DFT results

Task: estimate the r2SCAN result for Pd2ZnBi (No. 123).
Answer: mean atomic volume 18 Å³ per atom